{"compound": "Ga2O3", "space_group": "Pnma, orthorhombic", "method": "PET-MAD-S 1.6 (machine-learned potential)", "remark": "doubtful: a label or description may not fit the structure that was computed", "volume of the conventional unit cell (20 atoms) [Å³]": 230.1}
{"compound": "Cu2GeTe3", "space_group": "Imm2, orthorhombic", "method": "PET-MAD-S 1.6 (machine-learned potential)", "unit-cell volume [Å³]": 322.5, "number of atoms in the cell": 12, "volume per atom [Å³]": 26.87}
{"compound": "ZrTiN", "space_group": "Cmmm, orthorhombic", "method": "PET-MAD-S 1.6 (machine-learned potential)", "unit cell volume (Z = 4) [Å³]": 170.5}
{"compound": "RbCaRhH6", "space_group": "F-43m, cubic", "method": "r2SCAN meta-GGA", "cell volume (Z = 4) [Å³]": 496.8, "volume per atom [Å³]": 13.80}